DFT results

RbAgBr2 [R-3m, #166] by TM => volume of the unit cell (hexagonal axes, Z = 3) 364.0 Å³, volume per atom 30.33 Å³
V4W [I4/m, #87] by HSE => cell volume (10 atoms) 136.0 Å³, volume per atom 13.60 Å³
ZrTa3C4 [Pmmm, #47] by PET-MAD-S 1.6 (machine-learned potential) => unit cell volume (Z = 1) 92.44 Å³, volume per atom 11.55 Å³
Hf8C3N2 [C2/m, #12] by r²SCAN => conventional cell volume 384.8 Å³, number of atoms in the cell 26
SnGeTe4 [Cmc2_1, #36] by rev-vdW-DF2 => unit cell volume 744.1 Å³, number of formula units Z 4
HfSSe [P6_3mc, #186] by rev-vdW-DF2 => volume of the conventional unit cell 142.3 Å³, number of formula units Z 2
CsYCdTe3 [Cmcm, #63] by GGA-PBE => cell volume V 939.2 Å³, number of formula units Z 4
CdZnSeTe [R3m, #160] by Stillinger-Weber (force field) => unit cell volume (hexagonal axes) 336.9 Å³, number of atoms in the cell 12, volume per atom 28.07 Å³
SnO2 [P3221] by DFT-LDA => unit cell volume 128.6 Å³, number of atoms in the cell 9
Ta6FeAlGa [P-6, #174] by r²SCAN => cell volume V 149.0 Å³, number of formula units Z 1, volume per atom 16.55 Å³
Hf2RuTiO8 [Cmmm, #65] by N12 => unit-cell volume (24 atoms) 271.0 Å³, volume per atom 11.29 Å³
MoAs2 [C2/m] by GGA-PBEsol => volume of the unit cell 198.7 Å³, number of formula units Z 4
AgI [Fm-3m] by AM05 => unit cell volume 219.2 Å³, number of formula units Z 4, volume per atom 27.40 Å³
YTiInGa [F-43m, #216] by r²SCAN (remark: not the ground state) => volume of the unit cell (Z = 4) 342.9 Å³
Ba2HfS2Se2 [I4/mmm] by r²SCAN+rVV10 => volume of the unit cell 398.9 Å³, number of formula units Z 2, volume per atom 28.49 Å³
NbW3 [Fm-3m, #225] by GGA-PBE => unit cell volume 264.4 Å³, number of atoms in the cell 16, volume per atom 16.53 Å³
Ti2Au [I4/mcm, #140] by r²SCAN => cell volume V (12 atoms) 211.1 Å³
In6GaSbAs6 [R3m, #160] by r²SCAN+D3(BJ)-ATM => unit cell volume (hexagonal axes, 42 atoms) 1185 Å³
D022 NbAl3 [I4/mmm, #139] by PET-MAD-S 1.6 (machine-learned potential) => cell volume 126.1 Å³, number of formula units Z 2
W2RuCo2Si4 [P3m1, #156] by GGA-PBEsol => volume of the conventional unit cell 128.6 Å³, number of formula units Z 1, volume per atom 14.29 Å³
NaCa3SbO6 [C2, #5] by r²SCAN => volume of the unit cell (Z = 2) 305.4 Å³
V2Se5 [Pmmn] by r²SCAN+D3(BJ) => unit cell volume 396.1 Å³, number of atoms in the cell 14
Na2Sn2Se3 [P2_1/c, #14] by r²SCAN+rVV10 => unit-cell volume 754.6 Å³, number of formula units Z 4
Sr2NiSi3 [P-62m] by r²SCAN => cell volume (Z = 3) 396.3 Å³